Calculated properties

When SrNiSn2Ge (I4mm) is calculated with GGA-PBEsol, the lowest optical-branch frequency at the BZ center (negative for an imaginary mode) is 88.04 cm^-1, the phonon resistivity ρph perpendicular to c at T = 300 K is 20.42 μΩ-cm, the c-axis electron-phonon resistivity at 300 K is 24.50 μΩ-cm, the electron-phonon coupling constant λ is 0.298 and the electron MFP at 300 K is 10.13 nm.
We ran r²SCAN on ZnGaON (Pca2_1) and found that its hole eff. mass (c direction) is 1.0 m0, its hole effective mass along the a axis is 1.1 m0 and its mh* along b is 3.3 m0.
We ran HSE on copper chromium diselenide (CuCrSe2) (R3m) and found that its computed Eg^dir is 1.72 eV.
We ran r²SCAN on polydymite (trinickel tetrasulfide) and found that its avg. Bader charge (Ni) is 0.68 e and its avg. Bader charge (S) is -0.51 e.
We ran HSE on NaCl-type barium polonide and found that its mean atomic volume is 46.3 Å3/atom.
When RuZn (P4/nmm) is calculated with r²SCAN, the avg. Bader charge (Ru) is -0.16 e and the avg. Bader charge (Zn) is 0.16 e.
We ran r2SCAN+rVV10 on amorphous Zr50Ti30La20 oxide (remark: a learned potential made the glass) and found that its electronic dielectric constant is 4.80 and its static dielectric constant κ is 25.7.
We ran r2SCAN+rVV10 with HSE06 band edges on Mg vacancy in MgHg2Se3 (Imm2) (in the growth that favours it most) (remark: further charges may be stable) and found that its defect formation energy with EF halfway between the VBM and CBM is 1.52 eV.
When ErNi3Al9 (R32) is calculated with r²SCAN, the CIELAB lightness L* is 77, the CIELAB a* is 0.00, the b* coordinate in CIELAB colour space is -4 and the C* (CIELAB color) is 4.
We ran HSE on Rb2PdSSe (C2/m) (C2/m order with 100% unlike pairs) and found that its computed VBM–CBM gap is 2.09 eV.
When Yb2FeH6 (Fm-3m) is calculated with HSE, the computed VBM–CBM gap is 1.91 eV.
When SnSeS (P63mc) is calculated with r2SCAN+rVV10, the compression modulus is 34 GPa.
We ran r²SCAN on Lu3PO3 (C2/m) and found that its me* (DOS) is 11 m0, its conduction band effective density of states Nc at 300 K is 9.4e+20 cm^-3, its energy separation to the next conduction band is 0.38 eV, its hole effective mass mh* is 0.40 m0, its density-of-states mass md* for holes is 1.5 m0 and its valence band effective density of states Nv at 300 K is 4.6e+19 cm^-3.
We ran HSE on Fe_{i} in amorphous O0.6Al0.4 (remark: this method missed its lab check; a learned potential made the glass; often inside a band) and found that its σ of the vertical level E − EV over sites, q = +2 → +3 is 0.43 eV.
We ran r²SCAN on Sc5VRu6 (Cmmm) and found that its worst-axis ρ0λ is 9.82 ×10⁻¹⁶ Ω m².
We ran r2SCAN+U+rVV10 on Cs2CaVBr6 (R-3m) and found that its hole effective mass in the ab plane is 14 m0.